First-principles data

crystal; symmetry; theory; remark; result
VOCl; Pmmn, no. 59; DFT (PBEsol); other calculations of this phase find no net moment; magnetic moment 2.00 μB/formula unit
Ti2Ta2In; I4/mmm, no. 139; r2SCAN meta-GGA; -; magnetic moment 0.00 μB per formula unit
BaHfWO6; P312, no. 149; r2SCAN meta-GGA; -; net magnetic moment 0.00 μB per formula unit
NbOCl2; C2, no. 5; vdW-DF2; -; magnetic moment 0.00 μB/formula unit
BaMg2P2; I4/mmm, no. 139; HSEsol; -; magnetic moment per formula unit 0.00 μB
BaV(PO4)2; C2/m, no. 12; r²SCAN+U; -; magnetic moment per formula unit 0.00 μB
Mg2Sn3O8; P4332, no. 212; r2SCAN meta-GGA; -; net magnetic moment 0.00 μB per formula unit
Cs2TlNiF6; Fm-3m, no. 225; DFT (PBE); another spin order may be lower; total spin moment 1.00 μB per formula unit